* LaNiRu2Ga4 in R-3m: r2SCAN bulk modulus 123 GPa
* cubic Fe2CoSn in No. 216: PET-OMat-S (machine-learned potential) bulk modulus 143 GPa
* Ti5PS4 in P-6m2: PBEsol bulk modulus 154 GPa
* triclinic MnV2TeO7 in No. 2: r²SCAN+U bulk modulus 67 GPa
* trigonal Y2Sc3S4 in No. 164: r2SCAN bulk modulus 91 GPa
* orthorhombic Lu2MnCo2 in No. 71: r2SCAN bulk modulus 92 GPa
* tetragonal Ca2Zn7Al in No. 115: SevenNet-0 (machine-learned potential) bulk modulus 54 GPa
* monoclinic Li4Ca3Si2N6 in No. 12: r2SCAN bulk modulus 107 GPa